Simulation summary

With PBEsol, we obtain for ordered Ta0.2Nb0.8 (space group No. 12) a conventional cell volume of 175.2 Å³ and a number of atoms in the cell of 10.
Calculations on GaHf2Nb (space group No. 123) with MS-B86bl yield a conventional cell volume (Z = 1) of 75.53 Å³.
With HSE06, we obtain for NiPdIn4 (space group P4/mmm) a conventional cell volume (6 atoms) of 123.9 Å³.
Calculations on Au2GaSb2 (space group No. 36) with r2SCAN yield a conventional cell volume of 480.1 Å³ and a number of atoms in the cell of 20.
With HSE06, we obtain for AsO8VY2 (space group No. 119) a conventional cell volume (Z = 2) of 316.3 Å³.
Calculations on Co2Ni2Pd3Pt (space group No. 38) with EAM (force field) yield a conventional cell volume of 207.9 Å³ and a number of formula units Z of 2.
Calculations on B2C2La (space group No. 140) with r2SCAN yield a conventional cell volume (Z = 4) of 232.2 Å³ and a volume per atom of 11.61 Å³.
Calculations on BCu2InSe3Te (space group No. 1) with PBEsol yield a conventional cell volume of 170.6 Å³ and a number of formula units Z of 1.
With vdW-DF3-opt2, we obtain for YNiAl2 (space group Cmcm) a conventional cell volume (16 atoms) of 280.3 Å³ and a volume per atom of 17.52 Å³.
Calculations on As2MgP2Ru6 (space group No. 38) with PET-MAD-S 1.6 (machine-learned potential) yield a conventional cell volume (Z = 2) of 313.8 Å³.
With r²SCAN+rVV10, we obtain for Au2Cl3IRb6 (space group No. 12) a conventional cell volume (24 atoms) of 934.1 Å³.
With r2SCAN, we obtain for SrMoO3 (space group Imma) a conventional cell volume of 250.4 Å³ and a number of formula units Z of 4.
Calculations on trigonal dititanium carbide (space group No. 166) with r2SCAN yield a conventional cell volume (hexagonal axes) of 118.7 Å³ and a number of atoms in the cell of 9.
Calculations on CaKNaSn (space group No. 164) with r2SCAN yield a conventional cell volume (Z = 2) of 290.9 Å³.
With HSE03, we obtain for RbVN2 (space group Fd-3m) a conventional cell volume of 554.8 Å³, a number of formula units Z of 8 and a volume per atom of 17.34 Å³.
With r²SCAN+U, we obtain for Cu5MnF12 (space group C2/m) a conventional cell volume of 417.2 Å³ and a number of formula units Z of 2.
Calculations on SrSnO3 (strontium stannate) (space group No. 74) with PBE yield a conventional cell volume of 275.9 Å³ and a number of atoms in the cell of 20.
Calculations on TaW (space group No. 129) with MS0 yield a conventional cell volume of 65.80 Å³ and a number of formula units Z of 2.
With PBE+D3(BJ), we obtain for defect chalcopyrite cadmium gallium telluride (space group No. 82) a conventional cell volume of 439.8 Å³ and a number of atoms in the cell of 14.
With r2SCAN, we obtain for GeW7 (space group No. 229) a conventional cell volume (Z = 2) of 251.4 Å³.
With PBEsol, we obtain for CsAcS2 (space group R-3m) a conventional cell volume (hexagonal axes) of 405.6 Å³, a number of atoms in the cell of 12 and a volume per atom of 33.80 Å³.
Calculations on GaPtTi4 (space group No. 97) with PBEsol yield a conventional cell volume (Z = 2) of 194.8 Å³ and a volume per atom of 16.24 Å³.
With r2SCAN, we obtain for Si5Sn (space group No. 156) a conventional cell volume (78 atoms) of 1677 Å³.
Calculations on hexagonal gadolinium disilicide with r2SCAN yield a conventional cell volume (3 atoms) of 58.05 Å³.
Calculations on CoV2O6·2H2O (space group No. 62) with r²SCAN+U yield a conventional cell volume (60 atoms) of 705.0 Å³ and a volume per atom of 11.75 Å³.
With r2SCAN, we obtain for C2CrSc2 (space group No. 12) a conventional cell volume of 267.4 Å³, a number of atoms in the cell of 20 and a volume per atom of 13.37 Å³.
Calculations on HfSe8Ti2Zr (space group No. 156) with rev-vdW-DF2 yield a conventional cell volume of 278.0 Å³, a number of atoms in the cell of 12 and a volume per atom of 23.17 Å³.
Calculations on Au2CuPd2 (space group No. 12) with PET-OMAD-S (machine-learned potential) yield a conventional cell volume of 298.2 Å³ and a number of formula units Z of 4.
Calculations on MoRe2Si (space group Fm-3m) with r2SCAN yield a conventional cell volume (Z = 4) of 226.7 Å³ and a volume per atom of 14.17 Å³.
With MACE-MPA-0 (machine-learned potential), we obtain for Cl2ILi2Tl (space group No. 121) a conventional cell volume of 673.1 Å³, a number of formula units Z of 4 and a volume per atom of 28.05 Å³.
With PBEsol, we obtain for Cu2PbSe4Zn (space group No. 121) a conventional cell volume (16 atoms) of 374.1 Å³.
With r2SCAN, we obtain for LiRhSe2 (space group No. 164) a conventional cell volume (4 atoms) of 72.12 Å³.